rhombohedral VNbTh2N6 (space group R3, no. 146)
functional: r2SCAN
density: 9.09 g/cm³
energy above competing phases: 28 meV/atom
cohesive energy: 6.69 eV/atom

BiMnTaO6 (space group P312)
functional: r2SCAN+U
density: 7.91 g/cm³

hexagonal Ba2O3H3I (space group P-62m, no. 189)
functional: r2SCAN+rVV10
density: 4.86 g/cm³
cohesive energy: 4.41 eV/atom

orthorhombic Pd2CsF5 (space group Imma, no. 74)
functional: r2SCAN+rVV10
density: 5.49 g/cm³
energy above competing phases: 7 meV/atom
cohesive energy: 3.66 eV/atom

cubic PaBiCs2O6 (space group Fm-3m, no. 225)
functional: r2SCAN
density: 8.05 g/cm³
energy above competing phases: 23 meV/atom
cohesive energy: 4.95 eV/atom

orthorhombic Pt2Rh3Ge3 (space group Pbam, no. 55), spin polarization neglected
functional: r2SCAN
density: 12.75 g/cm³
cohesive energy: 5.31 eV/atom
states at Fermi level: 0.31 per eV per atom

cubic W7Nb (space group Im-3m, no. 229)
functional: PBEsol
density: 18.05 g/cm³
mean distance to the nearest neighbour: 2.742 Å
lattice constant a: 6.331 Å
mean distance from the Nb site to its 8 nearest neighbours: 2.742 Å

orthorhombic Ta2CaO6 (space group Pmc21, no. 26)
functional: PBEsol
density: 7.15 g/cm³

rhombohedral CoNiAc2O6 (space group R-3, no. 148)
functional: HSE06
density: 9.37 g/cm³

tetragonal HgNa4F4 (space group I4/mmm, no. 139)
functional: r2SCAN+rVV10
density: 4.70 g/cm³
cohesive energy: 3.56 eV/atom
states at Fermi level: 0.034 per eV per atom

RbMn2ScTe4 (space group Cmme)
functional: r2SCAN+rVV10
density: 4.17 g/cm³
energy above competing phases: 171 meV/atom
cohesive energy: 3.62 eV/atom

orthorhombic SnPtTh (space group Pnma, no. 62)
functional: r2SCAN
density: 12.90 g/cm³
cohesive energy: 6.01 eV/atom
states at Fermi level: 0.357 per eV per atom

hexagonal Cd7Ti2B2 (space group P-6m2, no. 187)
functional: r2SCAN
density: 7.83 g/cm³
energy above competing phases: 10 meV/atom
cohesive energy: 2.97 eV/atom
states at Fermi level: 0.36 per eV per atom

KNa2PS4 (space group Pmn21)
functional: r2SCAN+rVV10
density: 2.11 g/cm³
cohesive energy: 3.45 eV/atom

orthorhombic Ta2CuSe5 (space group Cmcm, no. 63)
functional: r2SCAN+rVV10
density: 7.55 g/cm³
energy above competing phases: 55 meV/atom
cohesive energy: 5.03 eV/atom
states at Fermi level: 0.47 per eV per atom